DFT results

We ran r2SCAN meta-GGA on a largely disordered Lu3Al electrode on a-ZrO2, interfacial oxygen 7 nm⁻² (remark: a learned potential made the glass; this method failed its lab check) and found that its effective work function of the metal on the dielectric is 3.313 eV.
When a crystalline RuV electrode on a-Al2O3, interfacial oxygen 2 nm⁻² is calculated with r2SCAN meta-GGA (remark: a learned potential made the glass; this method failed its lab check), the effective work function of the metal on the dielectric is 4.414 eV.
We ran r2SCAN meta-GGA on crystalline Hf3Ti on amorphous ZrO2 (remark: a learned potential made the glass; this method failed its lab check) and found that its effective work function of the metal on the dielectric is 3.576 eV.
We ran r2SCAN meta-GGA on a largely disordered OsTl electrode on a-HfO2, interfacial oxygen 7 nm⁻² (remark: a learned potential made the glass; this method failed its lab check) and found that its effective work function of the metal on the dielectric is 5.123 eV.
We ran r2SCAN meta-GGA on a crystalline TaZrN2 electrode on a-Al2O3, interfacial oxygen 4.5 nm⁻² (remark: a learned potential made the glass; this method failed its lab check) and found that its effective work function of the metal on the dielectric is 4.609 eV.
We ran r2SCAN meta-GGA on Ru3W on amorphous HfSiO4 (remark: a learned potential made the glass; this method failed a lab check: effective work function on HfO₂) and found that its effective work function of the metal on the dielectric is 4.551 eV.
When a CaIr electrode on a-Al2O3 is calculated with r2SCAN meta-GGA (remark: a learned potential made the glass; this method failed a lab check: effective work function on HfO₂), the effective work function of the metal on the dielectric is 3.34 eV.
When crystalline Os3Ru on amorphous ZrO2 with 4.5 O/nm² between them is calculated with r2SCAN meta-GGA (remark: a learned potential made the glass; this method failed its lab check), the effective work function of the metal on the dielectric is 5.056 eV.